DFT results

| formula | system | theory | pair binding energy (> 0 is attractive) for V_O′ + V_O′ -> (V_O-V_O)′′ [eV] | pair binding energy (> 0 is attractive) for V_O′′ + V_O′ -> (V_O-V_O)′′′ [eV] |
|---|---|---|---|---|
| monoclinic hafnium(IV) oxide | V_O–V_O complex | HSE06 | 0.50 | 0.53 |